Computed values

We ran DFT-r2SCAN on amorphous Al2O3 with a Tl3Co overlayer (remark: a learned potential made the glass) and found that its work function of the parted electrode is 3.470 eV and its unrelaxed work of separation is 0.338 J/m².

When a v_Hf^{×} center in tetragonal Ga2ZnHf (P4/mmm, tetragonal) (32-atom host supercell, chemical potentials taken from the elemental phases) is calculated with PET-OMAD-S (machine-learned potential), the formation energy is 1.8 eV.

We ran DFT-r2SCAN on orthorhombic Ir3Mo (Pmmn, orthorhombic) and found that its mean Bader basin volume (Mo) is 11.6 Å³ and its mean Bader basin volume (Ir) is 15.4 Å³.

When Tb5DyN6 (C2/m) is calculated with DFT-r2SCAN, the mean Bader charge (Tb) is 1.88 e, the mean Bader charge (Dy) is 1.89 e and the mean Bader charge (N) is -1.88 e.

When cubic Sc3YO6 (Ia-3, cubic) is calculated with DFT-PBEsol, the formation energy is -3.6 eV per atom.

When monoclinic Co2CaSi4O12 (C2, monoclinic) is calculated with r2SCAN+U, the hole mass (along a) is 1.9 m_e and the hole mass (along b) is 2.1 m_e.

We ran r2SCAN with HSE06 band edges on a v_Sb center in monoclinic RhSr2SbO6 (P21/c, monoclinic) (in the growth limit that most favours this defect) and found that its formation energy with Fermi level at valence band top (charge -5) is 11.46 eV.

We ran DFT-r2SCAN on tetragonal Ir4CoV5 (P4/mmm, tetragonal) and found that its calculated band gap with spin-orbit coupling is 0.00 eV.

When tetragonal AlFe5Si4 (P4/mmm, tetragonal) is calculated with DFT-r2SCAN, the shear modulus is 158 GPa and the Young's modulus is 393 GPa.

When V2AlC MAX phase (P63/mmc) is calculated with DFT-r2SCAN (remark: without LO-TO splitting), the highest zone-center phonon frequency is 700 cm⁻¹.

We ran DFT-r2SCAN on Nb6SbTe (Pm-3) and found that its bulk modulus is 181 GPa.

When the monoclinic Ta2Te3(20-1)/cubic Ir(111) interface is calculated with r2SCAN+rVV10, the work of separation is 1.38 J/m², the shortest distance across is 2.57 Å and the contact potential is -0.77 eV.

We ran r2SCAN+rVV10 on RbLiSnS2 (C2/m) and found that its energy above hull is 30 meV/atom, its cohesive energy is 3.51 eV/atom, its density is 3.40 g/cm³ and its formation energy with spin-orbit coupling is -1.096 eV/atom.

We ran r2SCAN+rVV10 on triclinic C18H15NO3 (P-1, triclinic) and found that its energy above hull is 183 meV/atom, its cohesive energy is 5.23 eV/atom and its density is 1.44 g/cm³.

We ran DFT-PBEsol on rhombohedral SnPd2Ca (R-3m, rhombohedral) (+4.5% strain applied along the [1-100] axis) and found that its volume is 20 Å³ per atom.

When the (112) surface of TaCoP (Pnma) is calculated with DFT-r2SCAN, the work function is 4.5 eV.